{"formula": "Li3CrPu3S8", "sg": "R-3m", "xc": "r²SCAN", "band centre from the Fermi level (filled shells, S 3p) [eV]": -2.90}
{"formula": "Bi3Fe3O12SrTi", "sg": "No. 146", "xc": "r2SCAN+U", "bulk modulus [GPa]": 117}
{"formula": "Cu2O14Sr9Zn4 (20-1)", "sg": "No. 12", "case": "O-terminated, with O and Sr beneath", "xc": "r²SCAN", "surface energy [J/m2]": 1.1}
{"formula": "AsBa2LaO6", "sg": "No. 225", "xc": "r²SCAN", "distance to the next valence band [eV]": 0.00}